Formula; Space group; Case; Method; Remark; Defect formation energy E^f for a mid-gap Fermi level [eV]
tetragonal KNaNdTaO₅; P4/nmm; oxygen vacancy defect, 8j site at (0.02, 0.02, 0.67), most favorable growth conditions for the defect; r²SCAN with HSE06 band edges; further charges may be stable; -1.20
tetragonal ordered BeSe₀.₅S₀.₅; I-42d; beryllium vacancy defect, optimal growth conditions for forming the defect; r²SCAN with HSE06 band edges; further charges may be stable; 1.30
hexagonal KNbS₂; P6₃/mmc; potassium vacancy defect, optimal growth conditions for forming the defect; r²SCAN with HSE06 band edges; Its formation energy is below zero at every Fermi level, so either the crystal takes up this defect in bulk, or a competing phase that would limit it isn't listed; -0.99
monoclinic Sb₂Te₃; C2/m; antimony interstitial, optimal growth conditions for forming the defect; r²SCAN+rVV10 with HSE06 band edges; "further charges may be stable; From another starting structure this defect rearranged the whole cell, so a lower form exists, its energies are upper limits, and its levels may be wrong"; 1.24
monoclinic Li₃SbO₄; P2/c; lithium vacancy defect, 2f position, fractional coordinates 0.5, 0.89, 0.25, optimal growth conditions for forming this defect; r²SCAN with HSE06 band edges; further charges may be stable; 0.98
cubic PoO₂; Fm-3m; lithium interstitial defect, optimal growth conditions for forming the defect; r²SCAN with HSE06 band edges; -; 0.86
tetragonal AuAlTe₂; P4₂/m; substitutional fluorine on the tellurium site, optimal growth conditions for forming the defect; r²SCAN+rVV10 with HSE06 band edges; -; 1.52
Ag2SnTeSe2; Cmc21; V on Sn's site, in the growth that favours it most; r²SCAN+rVV10 with HSE06 band edges; -; 0.73